Task: estimate the r²SCAN result for FeCoP (Pnma).
Answer: orbital-resolved DOS at E_F for Fe 3d (eV⁻¹ per Fe atom) 0.44, orbital-resolved DOS at E_F for Co 3d (eV⁻¹ per Co atom) 0.22 and orbital-resolved DOS at E_F for P 3p (eV⁻¹ per P atom) 0.046

Task: estimate the r2SCAN+rVV10 result for Ba2In3Bi4 (Cmce).
Answer: orbital-resolved DOS at E_F for Ba 5d (eV⁻¹ per Ba atom) 0.30, orbital-resolved DOS at E_F for In 5s (eV⁻¹ per In atom) 0.22, orbital-resolved DOS at E_F for In 5p (eV⁻¹ per In atom) 0.23, orbital-resolved DOS at E_F for Bi 6s (eV⁻¹ per Bi atom) 0.046 and orbital-resolved DOS at E_F for Bi 6p (eV⁻¹ per Bi atom) 0.38

Q: What does r2SCAN+rVV10 give for Ba3Sn2Bi2 (C2/m)?
A: The orbital-resolved DOS at E_F for Ba 5d (eV⁻¹ per Ba atom) is 0.24, the orbital-resolved DOS at E_F for Sn 5s (eV⁻¹ per Sn atom) is 0.053, the orbital-resolved DOS at E_F for Sn 5p (eV⁻¹ per Sn atom) is 0.33, the orbital-resolved DOS at E_F for Bi 6s (eV⁻¹ per Bi atom) is 0.019 and the orbital-resolved DOS at E_F for Bi 6p (eV⁻¹ per Bi atom) is 0.16.

Task: estimate the r²SCAN result for Mg2Rh3Sn2 (R-3m).
Answer: orbital-resolved DOS at E_F for Rh 4d (eV⁻¹ per Rh atom) 0.64, orbital-resolved DOS at E_F for Sn 5s (eV⁻¹ per Sn atom) 0.065 and orbital-resolved DOS at E_F for Sn 5p (eV⁻¹ per Sn atom) 0.51

Q: What does r²SCAN give for DyBe13 (Fm-3c)?
A: The orbital-resolved DOS at E_F for Dy 5d (eV⁻¹ per Dy atom) is 0.57.

Q: What does r²SCAN give for SrMoNiP2 (I-4m2)?
A: The orbital-resolved DOS at E_F for Sr 4d (eV⁻¹ per Sr atom) is 0.22, the orbital-resolved DOS at E_F for Mo 4d (eV⁻¹ per Mo atom) is 0.92, the orbital-resolved DOS at E_F for Ni 3d (eV⁻¹ per Ni atom) is 0.28 and the orbital-resolved DOS at E_F for P 3p (eV⁻¹ per P atom) is 0.15.

Q: What does r2SCAN+rVV10 give for TiNb2Se6 (C2/m)?
A: The orbital-resolved DOS at E_F for Ti 3d (eV⁻¹ per Ti atom) is 0.68, the orbital-resolved DOS at E_F for Nb 4d (eV⁻¹ per Nb atom) is 1.41 and the orbital-resolved DOS at E_F for Se 4p (eV⁻¹ per Se atom) is 0.23.

Q: What does r²SCAN give for SrSc2Ni9 (R-3m)?
A: The orbital-resolved DOS at E_F for Sr 4d (eV⁻¹ per Sr atom) is 0.29, the orbital-resolved DOS at E_F for Sc 3d (eV⁻¹ per Sc atom) is 0.39 and the orbital-resolved DOS at E_F for Ni 3d (eV⁻¹ per Ni atom) is 0.73.

Q: What does r²SCAN give for Sr2Pd3AlGe4 (P-4m2)?
A: The orbital-resolved DOS at E_F for Sr 4d (eV⁻¹ per Sr atom) is 0.33, the orbital-resolved DOS at E_F for Pd 4d (eV⁻¹ per Pd atom) is 0.28, the orbital-resolved DOS at E_F for Al 3p (eV⁻¹ per Al atom) is 0.14, the orbital-resolved DOS at E_F for Ge 4s (eV⁻¹ per Ge atom) is 0.059 and the orbital-resolved DOS at E_F for Ge 4p (eV⁻¹ per Ge atom) is 0.48.

Task: estimate the r²SCAN result for Sr6PdAu2 (Pnnm).
Answer: orbital-resolved DOS at E_F for Sr 4d (eV⁻¹ per Sr atom) 0.35, orbital-resolved DOS at E_F for Pd 4d (eV⁻¹ per Pd atom) 0.029 and orbital-resolved DOS at E_F for Au 5d (eV⁻¹ per Au atom) 0.010

Q: What does r²SCAN give for CaTi4Rh5 (P4/mmm)?
A: The orbital-resolved DOS at E_F for Ca 3d (eV⁻¹ per Ca atom) is 0.21, the orbital-resolved DOS at E_F for Ti 3d (eV⁻¹ per Ti atom) is 0.94 and the orbital-resolved DOS at E_F for Rh 4d (eV⁻¹ per Rh atom) is 0.51.

Q: What does r²SCAN give for La2Ni4ZnP3 (P-4m2)?
A: The orbital-resolved DOS at E_F for La 5d (eV⁻¹ per La atom) is 0.67, the orbital-resolved DOS at E_F for La 4f (eV⁻¹ per La atom) is 0.099, the orbital-resolved DOS at E_F for Ni 3d (eV⁻¹ per Ni atom) is 0.53, the orbital-resolved DOS at E_F for Zn 3d (eV⁻¹ per Zn atom) is 0.014 and the orbital-resolved DOS at E_F for P 3p (eV⁻¹ per P atom) is 0.31.